Simulation summary

DFT-LDA gives gamma-MgH2 (space group Pbcn) (started as Pca21) an energy relative to the rutile phase of -2.47 meV atom⁻¹.